First-principles data

## Hg3K2S8Sn2 in Aea2, no. 41
GGA-PBEsol results
unit cell volume (60 atoms): 1640 Å³

## AgAu3Cs4 in Pmm2, no. 25
rev-vdW-DF2 results
unit cell volume: 328.5 Å³
number of atoms in the cell: 8
volume per atom: 41.07 Å³

## B9Li4S9 in P-1, no. 2
r²SCAN results
unit cell volume (Z = 2): 773.1 Å³
volume per atom: 17.57 Å³

## rhombohedral LaMnO3
r²SCAN results
unit cell volume (hexagonal axes): 359.1 Å³
number of atoms in the cell: 30

## AgAl2CuIr2 in P4mm, no. 99
GGA-PBEsol results
unit-cell volume: 166.9 Å³
number of formula units Z: 2

## NiRhTa2 in P4mm, no. 99
r²SCAN results
unit-cell volume (4 atoms): 60.36 Å³

## Hf4TiC5 in Immm
PET-OMat-S (machine-learned potential) results
cell volume: 242.0 Å³
number of formula units Z: 2

## ScBeCH in R-3m
GGA-PBEsol results
unit cell volume (hexagonal axes, 24 atoms): 214.8 Å³
volume per atom: 8.950 Å³

## CHfNbS in P-6m2, no. 187
GGA-PBEsol results
unit cell volume: 111.0 Å³
number of atoms in the cell: 8

## AuNTi3 in P63/mmc, no. 194
GGA-PBEsol results
cell volume (10 atoms): 137.1 Å³

## AlO4V in Cmcm, no. 63
GAM results
cell volume: 269.3 Å³
number of atoms in the cell: 24

## GeSi2Sn3 in C222, no. 21
HSE results
cell volume (24 atoms): 662.1 Å³

## BaCl6Cs2Eu in Fm-3m, no. 225
r²SCAN results
volume of the conventional unit cell: 1564 Å³
number of atoms in the cell: 40

## BF4In in P4/nmm, no. 129
r²SCAN+rVV10 results
unit cell volume (Z = 2): 175.4 Å³

## Hf4Si4TaTi in P4/m, no. 83
GGA-PBEsol results
volume of the unit cell (10 atoms): 167.9 Å³
volume per atom: 16.79 Å³

## CaCe2Rb2Se6 in C2/m, no. 12
r²SCAN+rVV10 results
volume of the unit cell: 743.2 Å³
number of atoms in the cell: 22
volume per atom: 33.78 Å³

## BiSbSeTe2 in P21/m, no. 11
SevenNet-0+D3(BJ) (machine-learned potential) results
cell volume: 306.7 Å³
number of atoms in the cell: 10

## GeNa2Se4Zn in I-4, no. 82
r²SCAN+rVV10 results
volume of the conventional unit cell: 410.1 Å³
number of formula units Z: 2

## CaMgAu2 in R-3m
r²SCAN results
volume of the conventional unit cell (hexagonal axes): 264.8 Å³
number of atoms in the cell: 12

## B3N4Sc in C2/m, no. 12
r²SCAN+D3(BJ) results
cell volume (32 atoms): 319.1 Å³

## SrIn2AsP in P-3m1
r²SCAN+rVV10 results
cell volume (10 atoms): 270.6 Å³

## rocksalt SSr
GGA-PBEsol results
unit-cell volume: 212.6 Å³
number of atoms in the cell: 8
volume per atom: 26.57 Å³

## Ru6Ta5W in Immm, no. 71
PET-OMat-S (machine-learned potential) results
unit cell volume (24 atoms): 380.7 Å³
volume per atom: 15.86 Å³

## cubic O3Sc2 in Ia-3, no. 206
MACE-MPA-0 (machine-learned potential) results
cell volume V: 975.1 Å³
number of atoms in the cell: 80
volume per atom: 12.19 Å³

## Mo4S6SeTe in Pm, no. 6
rev-vdW-DF2 results
unit cell volume: 228.3 Å³
number of formula units Z: 1

## CuErPbSe3 in Pnma, no. 62
r²SCAN results
unit cell volume: 573.4 Å³
number of formula units Z: 4

## Ag2ZnSnS4 in I-4
r²SCAN results
unit cell volume (16 atoms): 367.7 Å³

## AuCd2CuSi2 in F222, no. 22
MACE-MPA-0 (machine-learned potential) results
unit cell volume (24 atoms): 428.4 Å³
volume per atom: 17.85 Å³

## K2TeO4 in I4/mmm
r²SCAN results
unit cell volume: 208.4 Å³
number of formula units Z: 2

## NbO6Ra2Y in Fm-3m, no. 225
r²SCAN results
conventional cell volume: 623.2 Å³
number of formula units Z: 4

## BiITe in P3m1, no. 156
GGA-PBE results
unit cell volume (Z = 1): 128.8 Å³
volume per atom: 42.92 Å³

## CaHgF4 in P4/mmm
BLYP results
unit cell volume: 87.17 Å³
number of formula units Z: 1